When U2Re3Si (space group P6_3/mmc) is calculated with r²SCAN, the magnetic moment per formula unit is 0.00 μB. When CsBa2Pd2Si15 (space group I-4m2) is calculated with r²SCAN, the total magnetic moment per formula unit is 0.00 μB. When TaRh3B (space group Pm-3m) is calculated with r²SCAN, the magnetic moment is 0.00 μB/formula unit. When VMoSe4 (space group P-6m2) is calculated with HSE12s, the total spin moment is 1.01 μB/formula unit. We ran r2SCAN+rVV10 on LaTb2Se4 (space group I-42d) (remark: 4f moments left out) and found that its magnetic moment is 0.00 μB per formula unit. We ran r2SCAN+rVV10 on SrCaPb (space group Pnma) and found that its total spin moment is 0.00 μB/formula unit. We ran r²SCAN on Ir3RhCo4 (space group R3m) (remark: another spin order may be lower) and found that its total magnetic moment per formula unit is 8.14 μB. We ran HSE06 on Ba2CdAs2 (space group Cmc2_1) and found that its net moment is 0.00 μB/formula unit. When 1T-TiTe2 is calculated with r²SCAN, the net moment is 0.00 μB/formula unit. We ran optB88-vdW on SrCaBr4 (space group P2/c) and found that its magnetic moment is 0.00 μB per formula unit. We ran r²SCAN on LaV2B6 (space group Immm) and found that its net magnetic moment is 0.00 μB/formula unit. We ran r²SCAN on Tl2Ba2O3 (space group R-3m) and found that its magnetic moment is 0.00 μB/formula unit. When NiTc2O8 (space group C2/m) is calculated with r2SCAN+U+rVV10, the total magnetic moment is 0.00 μB/formula unit. When Co2PtNi (space group Cmmm) is calculated with PBEsol (remark: another spin order may be lower), the magnetic moment per formula unit is 4.44 μB. When Rb2TiO2(OH)2 (space group C2/c) is calculated with HSE06, the total magnetic moment is 0.00 μB per formula unit. We ran r²SCAN on Ra3PaO6 (space group R-3) and found that its magnetic moment is 1.0 μB/formula unit. When chalcopyrite CuGaTe2 is calculated with r2SCANh, the magnetic moment per formula unit is 0.00 μB. When MnGe2Se4 (space group R-3m) is calculated with r²SCAN, the total spin moment is 0.00 μB per formula unit. When FeCo3H (space group Pm-3m) is calculated with r²SCAN, the net magnetic moment is 7.67 μB per formula unit. We ran r²SCAN on Co28Al (space group I-43m) and found that its net magnetic moment per formula unit is 50.15 μB. We ran r²SCAN on Zr3InC2Bi (space group P2/m) and found that its magnetic moment per formula unit is 0.00 μB. We ran optB86b-vdW on szomolnokite (FeSO4·H2O) (space group C2/c) (remark: in its own antiferromagnetic order) and found that its total spin moment is 0.00 μB per formula unit. We ran r2SCAN+SOC on Cr2Fe (space group Cmcm) (remark: another spin order may be lower) and found that its magnetic moment is 2.23 μB per formula unit. When ZrIn (space group P4/mmm) is calculated with r²SCAN, the magnetic moment per formula unit is 0.00 μB.